We ran r²SCAN on Pd2Si [I4/mmm] and found that its lowest q = 0 optical phonon frequency ν_opt (minus sign if imaginary) is 94.75 cm^-1, its mean coefficient of linear thermal expansion at T = 300 K is 12.53 10⁻⁶/K, its mode-averaged Grüneisen parameter at T = 300 K is 2.361, its Cp(300 K) is 72.36 J/(mol K) and its entropy S at T = 298.15 K is 101.25 J/(mol K). When Pd2Si (P-62m) is measured, the linear thermal expansion coefficient is 15.5 10⁻⁶/K.

We ran PBEsol+DMFT on tetragonal AlNi4CuP [P4/mmm] and found that its electronic specific heat coefficient is 9.576 mJ/(mol K²).